DFT results

We ran r2SCAN+rVV10 on CuLi2Sb [P6_3/mmc, no. 194] and found that its net magnetic moment is 0.00 μB per formula unit.
When Pd3CoMoP5 [P2, no. 3] is calculated with r2SCAN+rVV10, the net magnetic moment is 0.00 μB per formula unit.
We ran DFT (r2SCAN) on TiGeSi [Fdd2, no. 43] and found that its net magnetic moment is 0.00 μB per formula unit.
We ran DFT (r2SCAN) on FeSr3Li2N3 [Pmmm, no. 47] and found that its net magnetic moment is 0.00 μB per formula unit.
When GaPd2Li [I4/mmm, no. 139] is calculated with DFT (r2SCAN), the net magnetic moment is 0.00 μB per formula unit.
We ran DFT (r2SCAN) on SnAg2CaS4 [P-42m, no. 111] and found that its net magnetic moment is 0.00 μB per formula unit.
When GaZnYO4 [P1, no. 1] is calculated with DFT (r2SCAN), the net magnetic moment is 0.00 μB per formula unit.
We ran r2SCANh on GaSb3O6 [Cc, no. 9] and found that its net magnetic moment is 0.00 μB per formula unit.